DFT results

Fe3GaC (space group R-3m) was studied in r²SCAN, where its wavelength of the dip in reflectivity equals 420 nm and its reflectance at the local minimum of the reflection spectrum equals 40 %. Within r2SCAN+U, trigonal CoIrAsO$_{6}$ (space group P$\bar{3}$1c, trigonal) (T = 300 K) is found to have a third- to second-order force ratio F$_{3}$/F$_{2}$ in percent at classical thermal displacements of 12, a percentage contribution of four-phonon processes to the scattering of heat-carrying phonons of 4 and a percentage of κ$_{lat}$ carried by phonon coherences of 3. cubic Ti$_{2}$CoIr (space group Fm$\bar{3}$m, cubic) was studied in r²SCAN, where its spontaneous magnetization equals 0.35 T and its spin polarization of the density of states at the Fermi level equals 66 %. Within r2SCAN+rVV10, V$_{Sn}$[0] in orthorhombic ZrSnS$_{3}$ (space group Pnma, orthorhombic) (tin chemical potential at its upper limit) is found to have a total magnetic moment change ΔM of 0.0 Bohr magnetons. trigonal CoPtF$_{6}$ (space group P$\bar{3}$1c, trigonal) was studied in r2SCAN+U shifted to the HSE06 gap, where its long-wavelength index of refraction equals 1.80, its ε$_{∞}$ equals 3.23, its index of refraction at 589 nm equals 1.85, its long-wavelength birefringence equals 0.030, its birefringence at 589 nm equals 0.041 and its ν$_{d}$ equals 19. MgHg3Se4 (space group P-43m) was studied in r2SCAN+SOC (remark: The undoped crystal's own electrons and holes change the coefficient by 10 μV/K or more up to 10¹⁸ per cm³ at 300 K, up to 10¹⁹ at 600 K and up to 10²⁰ at 900 K, and the second set's often at heavier doping and lower temperature too. Those values, of which some even have their sign reversed, hang on the gap, and on giving electrons and holes the same relaxation time. r2SCAN usually makes a gap too narrow. HSE06 gives these bands a gap of 0.65 eV), where its intrinsic conductivity per unit relaxation time (σ/τ) at T = 300 K equals 0.018 ×10¹⁸ per Ω m s, its intrinsic conductivity per unit relaxation time (σ/τ) at T = 600 K equals 0.37 ×10¹⁸ per Ω m s and its intrinsic conductivity per unit relaxation time (σ/τ) at T = 900 K equals 1.2 ×10¹⁸ per Ω m s. Within GGA-PBEsol, NiPtAu2Ag4 (space group Pm) (-3% biaxial strain in the (001) plane) is found to have an atomic volume of 15 Å3/atom. Within r²SCAN, tetragonal FeGaGe$_{2}$ (space group I4/mmm, tetragonal) is found to have a ρ$_{calc}$ of 6.74 g/cm³, an E$_{hull}$ (compound itself excluded from the hull) of 157 meV atom⁻¹, an atomisation energy per atom of 3.72 eV per atom and a DOS at the Fermi level of 0.36 per eV per atom. ZrFe (space group Pm-3m) was studied in r²SCAN, where its per-atom electron population of the occupied Zr(4d) states equals 3.2, its mean energy of the filled zirconium 4d states measured from the Fermi level equals -2.09 eV, its per-atom electron population of the occupied Fe(3d) states equals 6.9 and its mean energy of the filled iron 3d states measured from the Fermi level equals -1.56 eV. The (110) surface of Sr5Mn5O13 (space group P4/m) was studied in the study of adsorption in HSE06 (starting from r2SCAN's structures), where its ΔE_H* (HSE06) equals -1.11 eV. monoclinic CsCu$_{2}$Sc$_{3}$Te$_{6}$ (space group C2/m, monoclinic) was studied in r2SCAN+SOC (remark: The undoped crystal's own electrons and holes change the coefficient by 10 μV/K or more up to 10¹⁹ per cm³ at 300 K, up to 10¹⁹ at 600 K and up to 10²⁰ at 900 K, and the second set's often at heavier doping and lower temperature too. Those values hang on the gap, and on giving electrons and holes the same relaxation time. r2SCAN usually makes a gap too narrow. HSE06 gives these bands a gap of 0.47 eV), where its 300 K thermoelectric power (TEP) without doping equals 56 μV K⁻¹, its 600 K thermoelectric power (TEP) without doping equals 25 μV K⁻¹ and its 900 K thermoelectric power (TEP) without doping equals 12 μV K⁻¹. Within r2SCAN+rVV10, monoclinic Hg$_{3}$Se$_{2}$S (space group Cc, monoclinic) is found to have a bulk elastic modulus of 56 GPa. hexagonal Li$_{4}$Ba (space group P6$_{3}$/mmc, hexagonal) was studied in r²SCAN, where its ε′(633 nm) equals -9.8 and its dielectric loss factor ε″ at 633 nm wavelength equals 4.0. Within r²SCAN, monoclinic RhO(PO$_{4}$) (space group C2/c, monoclinic) is found to have an average Bader volume of Rh of 10.1 Å3, an average Bader volume of P of 2.8 Å3 and an average Bader volume of O of 13.8 Å3. Within r²SCAN, 6H-Ba$_{3}$LuRu$_{2}$O$_{9}$ is found to have a calculated min. direct gap of 0.77 eV. orthorhombic UReB$_{4}$ (space group Cmmm, orthorhombic) was studied in r²SCAN, where its per-atom electron population of the occupied B(2p) states equals 2.3 and its mean energy of the filled boron 2p states measured from the Fermi level equals -5.02 eV. 2H-AgInO2 (space group P63/mmc) was studied in r²SCAN, where its mean Bader effective charge Q$_{B}$ of Ag equals 0.51 e, its mean Bader effective charge Q$_{B}$ of In equals 1.95 e and its mean Bader effective charge Q$_{B}$ of O equals -1.23 e. hexagonal Zr$_{5}$AgSb$_{3}$ (space group P6$_{3}$/mcm, hexagonal) was studied in r²SCAN, where its imaginary part of the interband dielectric function at 0.5 eV equals 67, its imaginary part of the interband dielectric function at 0.75 eV equals 44, its imaginary part of the interband dielectric function at 1 eV equals 33, its imaginary part of the interband dielectric function at 1.25 eV equals 26, its imaginary part of the interband dielectric function at 1.5 eV equals 23 and its imaginary part of the interband dielectric function at 2 eV equals 20. orthorhombic Ta$_{5}$Mo (space group Cmmm, orthorhombic) (pressurized to 16 GPa) was studied in LAK, where its density of electronic states g(E) within roughly 0.2 eV on either side of the Fermi level equals 0.979 states/eV per atom. Within HSE06+D3, cubic ZnCr$_{2}$O$_{4}$ (space group Fd$\bar{3}$m, cubic) is found to have a static dielectric constant of 9. Within GGA-PBEsol, rhombohedral ZrNb$_{3}$C$_{3}$ (space group R3m, rhombohedral) (pressurized to 1.5 GPa) is found to have a frequency of the lowest Γ-point optical mode (negative values denote imaginary frequencies) of 73.69 cm-1. H$_{i}$ in cubic Cd$_{3}$ZnTe$_{4}$ (space group P$\bar{4}$3m, cubic) was studied in the study of a defect in DD-RSH-CAM (with r2SCAN+rVV10's lattice and size correction), where its acceptor charge transition level (CTL) of the defect above E$_{V}$ in DD-RSH-CAM equals 1.35 eV, its DD-RSH-CAM depth of the defect's deepest level from the nearer band edge equals 0.77 eV, its E$_{C}$ − E$_{D}$ of interstitial hydrogen (DD-RSH-CAM) equals 0.77 eV and its E$_{f}$(H_i⁺) at the VBM (DD-RSH-CAM, relative to H$_{2}$ gas) equals 0.98 eV. Within GGA-PBEsol, Cd$_{In}$ (3-fold site) in rhombohedral In$_{2}$S (space group R$\bar{3}$m, rhombohedral) (1 in every 16 substituted) is found to have a substitution energy E$_{sub}$ of -0.1 eV. non-crystalline tantalum titanium oxide (Ti/(Ta+Ti) = 0.09) was studied in r2SCAN+rVV10 (remark: a learned potential made the glass; this method failed its lab check; its conductivities tend to be low), where its thermal conductivity at 100 K from Allen-Feldman theory equals 0.363 W/(m·K), its thermal conductivity at 150 K from Allen-Feldman theory equals 0.488 W/(m·K), its thermal conductivity at 200 K from Allen-Feldman theory equals 0.576 W/(m·K), its thermal conductivity at 250 K from Allen-Feldman theory equals 0.641 W/(m·K), its thermal conductivity at 400 K from Allen-Feldman theory equals 0.752 W/(m·K) and its thermal conductivity at 500 K from Allen-Feldman theory equals 0.789 W/(m·K). Within HSE06+SOC, the Ge/Si$_{0.40625}$Ge$_{0.59375}$ heterojunction on Ge(110) is found to have a conduction-band edge of the second layer above that of the first layer of -0.080 eV, a valence-band edge of the first layer above that of the second layer of 0.262 eV, a calculated band gap E$_{g}$ of the first layer of 0.716 eV and a calculated band gap E$_{g}$ of the second layer of 0.899 eV. Within r²SCAN, triclinic CuTiVO$_{5}$ (space group P$\bar{1}$, triclinic) (spin-paired calculation) is found to have a ρ$_{calc}$ of 4.33 g/cm³ and an atomisation energy per atom of 5.85 eV per atom. triclinic C$_{12}$H$_{17}$FN$_{2}$O$_{3}$ (space group P$\bar{1}$, triclinic) was studied in r2SCAN+rVV10, where its dE_g/dP equals -58.7 meV/GPa, its calculated slope of E$_{g}$ versus the natural logarithm of volume equals 0.69 eV, its calculated change in the smallest direct energy gap per unit volumetric strain equals 0.69 eV and its B equals 11.7 GPa. monoclinic Na$_{2}$PbTcCl$_{8}$ (space group P2/m, monoclinic) was studied in r2SCAN+rVV10, where its EFG V$_{zz}$ (Tc) equals -1.47 ×10²¹ V/m², its η$_{Q}$(Tc) equals 0.06, its magnitude of C$_{Q}$(Tc) equals 4.59 MHz and its highest zero-field quadrupole resonance frequency of the Tc nuclei equals 0.765 MHz. Within r²SCAN, ZrSnO4 (space group Cmmm) is found to have a position of the strongest Raman peak of 602 cm-1, a percent area of the most intense Raman band of 41, a Raman efficiency (strongest line) of 120 ×10⁻⁹ per cm per sr, a total Raman scattering efficiency of 300 ×10⁻⁹ per cm per sr and an average electronic dielectric constant of 4.32. Within r²SCAN, hexagonal Mg$_{2}$RhGa (space group P6$_{3}$/mmc, hexagonal) is found to have an EFG V$_{zz}$ (Mg) of -0.64 ×10²¹ V/m², a η$_{Q}$(Mg) of 0.00, a magnitude of C$_{Q}$(Mg) of 3.08 MHz, a highest zero-field quadrupole resonance frequency of the Mg nuclei of 0.925 MHz, an EFG V$_{zz}$ (Rh) of -2.73 ×10²¹ V/m² and a η$_{Q}$(Rh) of 0.00. Within r2SCAN with HSE06 band edges, the Ni$_{2}$Si–Si(110) interface, with interfacial Y (remark: this method failed its lab check) is found to have a φ$_{Bn}$ of 0.39 eV and a φ$_{Bp}$ of 0.73 eV. cubic SrPtP (space group P2$_{1}$3, cubic) was studied in r²SCAN, where its mean Bader effective charge Q$_{B}$ of Sr equals 1.41 e, its mean Bader effective charge Q$_{B}$ of Pt equals -0.89 e and its mean Bader effective charge Q$_{B}$ of P equals -0.52 e.